Computed values

At the DFT (PBEsol) level, the (510) surface of PrH3 (C2/m) shows an E_surf of 0.79 J/m^2. According to r²SCAN shifted to the HSE06 gap, KB₃H₈ (Cmcm, no. 63) has a na(589 nm) of 1.58, an index of refraction along b at a wavelength of 589 nm of 1.64 and a nc(589 nm) of 1.67. At the r²SCAN+rVV10 level, C₆H₅N₃O₂ (P2₁2₁2₁, no. 19) shows a formation enthalpy of 0.04 eV atom⁻¹. At the r2SCAN meta-GGA level, Sn₄CuCa (Cmcm, no. 63) shows a CIE L* of 88, a colour parameter a* of -2, a yellowness (b*) of 4 and a C*ab of 4. At the r²SCAN+rVV10 level, La₆As₃P₂S (C2/m, no. 12) shows a worst-axis ρ0λ of 44.2 ×10⁻¹⁶ Ω m². As measured, Y2O3 (cubic, Ia-3) has a formation enthalpy of -1905 kJ/mol (298 K). At the HSE06 hybrid DFT level, Y₂O₃ (R-3c, no. 167) shows a formation enthalpy of -3.69 eV atom⁻¹. According to r²SCAN shifted to the HSE06 gap, BiYCaSrO₆ (P-1, no. 2) has a refractive index in the long-wavelength limit of 1.98, an electronic contribution to the dielectric constant of 3.92, a n(589 nm) of 2.03, a long-wavelength Δn of 0.023, a double refraction for 589 nm light of 0.024 and an Abbe number Vd of 25. According to r²SCANh, Mn₂HgCuO₆ (C2/m, no. 12) has a formation enthalpy of -1.38 eV atom⁻¹. At the r2SCAN meta-GGA level, Au₃Pd₆Ni₂ (P-1, no. 2) shows a Ni 3d projected DOS at the Fermi level (states/eV per Ni atom) of 0.92, a Pd 4d projected DOS at the Fermi level (states/eV per Pd atom) of 0.53 and an Au 5d projected DOS at the Fermi level (states/eV per Au atom) of 0.15. At the r2SCAN meta-GGA level, CuAl (Pnma) shows an interband ε2 at 3 eV of 21 and an interband ε2 at 5 eV of 5.7. According to r²SCAN+rVV10 shifted to the HSE06 gap, C₁₄H₁₈F₆N₂O₂ (P-1, no. 2) has a refractive index at 589 nm nearly normal to the ab plane of 1.53, an index of refraction at 589 nm along a principal axis tilted 12° from a of 1.57 and a refractive index n at 6° from [010] (λ = 589 nm) of 1.69. According to HSE06 hybrid DFT, AcLuS₃ (Cmcm, no. 63) has a calculated bandgap energy of 1.75 eV. At the r²SCAN+rVV10 with HSE06 band edges level, Pm-3m CsBr(110) on Fm-3m ZrO2(110) shows a band offset VBM(film) − VBM(substrate) of -0.560 eV and a band offset CBM(film) − CBM(substrate) of 0.0111 eV. At the r2SCAN meta-GGA level, PdMg₃Sr (P2₁/m, no. 11) shows a mean Bader charge on strontium atoms of 1.26 e, a mean Bader charge on magnesium atoms of 0.57 e and a mean Bader charge on palladium atoms of -2.96 e. At the rVV10 level, Sn₃S₄Se₂ (C2/m, no. 12) (-4.5% uniaxial strain along [010], other dimensions held) shows a lowest zone-centre optic mode frequency (negative when imaginary) of 43.04 1/cm. At the r2SCAN meta-GGA level, a (311)-oriented Rh₂Th₅ surface (C2/c, no. 15) shows an E_surf of 1.28 J/m^2. At the r2SCAN meta-GGA level, Ca11InP9 (Iba2) shows a calculated bandgap energy of 1.70 eV. At the r²SCAN+rVV10 level, CsCrP2Se7 (C2) shows a total magnetic moment per atom of 0.00 μ_B/atom. According to r²SCAN+rVV10, beta-ZrNCl has a maximum phonon wavenumber of 738 1/cm, a highest zone-centre LO frequency of 700 1/cm, a mean vibrational frequency of 322 1/cm, a Debye temperature from the first moment of the phonon density of states of 619 K, a largest gap in the phonon spectrum of 112 1/cm and a ZPE of 60.0 meV atom⁻¹. At the HSE06 hybrid DFT level, CaBi2F8 (C2/m) shows a calculated Eg^dir of 5.99 eV, a calculated band gap with SOC of 5.21 eV and a calculated minimum direct band gap with spin-orbit coupling of 5.24 eV. According to r2SCAN meta-GGA, Ga₅Y₄Ge₂ (P2/m, no. 10) has a principal EFG component Vzz at the Ge site of -7.25 ×10²¹ V/m², an asymmetry parameter of the electric field gradient at Ge of 0.54, a modulus of the germanium nuclear quadrupole coupling e²Qq/h of 34.4 MHz and a maximum germanium nuclear quadrupole resonance (NQR) frequency of 5.59 MHz. At the r2SCAN meta-GGA level, AgPS (Pnma, no. 62) shows an elastic constant C44 of 27.5 GPa, an elastic constant C55 of 24.5 GPa and an elastic constant C66 of 4.9 GPa. At the r2SCAN meta-GGA level, SrYNiSe3 (C2/m) shows a mean Bader charge on strontium atoms of 1.53 e, a mean Bader charge on yttrium atoms of 1.92 e, a mean Bader charge on nickel atoms of 0.29 e and a mean Bader charge on selenium atoms of -1.25 e. According to r2SCAN meta-GGA, NiV₂As₃ (C2/m, no. 12) has a formation enthalpy of -0.52 eV atom⁻¹. According to DFT (PBEsol), ordered LiCl₀.₇₅Br₀.₂₅ (Pm-3m, no. 221) (+2.4% biaxial strain in the (001) plane, other dimensions held) has a lowest zone-centre optic mode frequency (negative when imaginary) of 80.30 1/cm. At the rVV10 level, Fe_S in SO₃ (P2₁/c, no. 14) (1 in 8) shows a substitutional energy of 0.89 eV. At the r²SCAN+U level, CuCdCr4O8 (I-4m2) shows a principal EFG component Vzz at the Cu site of -21.9 ×10²¹ V/m², an asymmetry parameter of the electric field gradient at Cu of 0.00, a modulus of the copper nuclear quadrupole coupling e²Qq/h of 116 MHz, a maximum copper nuclear quadrupole resonance (NQR) frequency of 58.2 MHz, a principal EFG component Vzz at the Cd site of 4.21 ×10²¹ V/m² and an asymmetry parameter of the electric field gradient at Cd of 0.00. At the r2SCAN meta-GGA level, Ga₂Ru₃Ge (Cmmm, no. 65) shows a principal EFG component Vzz at the Ga site of 0.92 ×10²¹ V/m², an asymmetry parameter of the electric field gradient at Ga of 0.35, a modulus of the gallium nuclear quadrupole coupling e²Qq/h of 3.79 MHz, a maximum gallium nuclear quadrupole resonance (NQR) frequency of 1.93 MHz, a principal EFG component Vzz at the Ge site of -2.46 ×10²¹ V/m² and an asymmetry parameter of the electric field gradient at Ge of 0.15. According to r2SCAN meta-GGA, Cd₂ZnLa₃ (P4/mmm, no. 123) has a mean atomic volume of 28.9 Å³ per atom. According to r2SCAN meta-GGA, BiLi₂SbSe₄ (P2/m, no. 10) has a Se 4p orbital occupancy per atom of 4.8 and a Se 4p-band center vs. VBM (occupied states) of -2.47 eV. According to r²SCAN+rVV10 with HSE06 band edges, the SmSI(0001)/Ca₃Ti₂O₇(100) heterointerface (remark: 4f levels left out) has a band offset VBM(film) − VBM(substrate) of -1.12 eV and a band offset CBM(film) − CBM(substrate) of -1.98 eV. At the HSE06 hybrid DFT level, CrCuF₅ (C2/c, no. 15) shows a calculated bandgap energy of 3.77 eV.